Simulation summary

* Mn<sub>3</sub>Rb<sub>5</sub>O<sub>6</sub> in No. 122: PBE+U (remark: another spin order may be lower) magnetic moment 14.0 μB/formula unit
* alpha-GaO<sub>2</sub>H: r2SCAN meta-GGA magnetic moment 0.00 μB/formula unit
* CdPd<sub>2</sub>CoZr<sub>8</sub> in No. 123: DFT (PBE) (remark: another spin order may be lower) magnetic moment 0.67 μB/formula unit
* UPAs in P4/nmm: AM05 (remark: other calculations of this phase find no net moment) magnetic moment 1.27 μB/formula unit
* MnGeN<sub>2</sub> in No. 194: MS2 (remark: another spin order may be lower) magnetic moment 2.71 μB/formula unit
* Al<sub>2</sub>Ru<sub>2</sub>Ce<sub>2</sub>C in No. 12: r2SCAN+SOC (remark: another spin order may be lower) magnetic moment 1.56 μB/formula unit
* Nd<sub>4</sub>O<sub>4</sub>Se<sub>3</sub> in No. 38: r2SCAN+rVV10 (remark: 4f moments left out) magnetic moment 0.00 μB/formula unit
* Sr3SnOSe4 in Pca21: r2SCAN meta-GGA magnetic moment 0.00 μB/formula unit
* Tl2Te2Br in Amm2: r2SCAN+rVV10 magnetic moment 0.00 μB/formula unit
* CuNi<sub>6</sub>Ru in No. 123: OFR2 magnetic moment 2.93 μB/formula unit
* famatinite Cu3SbS4 in I-42m: r2SCAN meta-GGA magnetic moment 0.00 μB/formula unit
* CaHf5TiTaCo7Sb8 in R3m: r2SCAN meta-GGA magnetic moment 0.00 μB/formula unit